Simulation summary

r2SCAN+rVV10 predicts that tetragonal NaBaZnAlSe4 [P4/nbm] has a magnetic moment of 0.00 μB/atom.
DFT-r2SCAN gives orthorhombic W2GaB2 [Pmmn] a magnetic moment of 0.00 μB/atom.
r2SCAN+rVV10 predicts that orthorhombic SrAuNpTe3 [Cmcm] has a magnetic moment of 0.00 μB/atom.
HSEsol predicts that half-Heusler NbFeSb has a magnetic moment of 0.00 μB/atom.
DFT-r2SCAN predicts that triclinic CaSiF6 [P-1] has a magnetic moment of 0.00 μB/atom.
DFT-r2SCAN predicts that hexagonal Sr2Ca7 [P-62m] has a magnetic moment of 0.09 μB/atom.
DFT-r2SCAN predicts that tetragonal AgNi7 [P4/mmm] has a magnetic moment of 0.61 μB/atom.
DFT-r2SCAN gives monoclinic Hf3Zr2Co2 [C2/m] a magnetic moment of 0.22 μB/atom.